DFT results

compound; space group; method; bandwidth W of the frontier d band [eV]; largest hopping integral in the frontier d bands [eV]; dimensionality of the strong-hopping network; frontier d-level spread [eV]
CuGeO3; Cc; DFT-PBEsol; 1.68; 0.203; 2; 0.00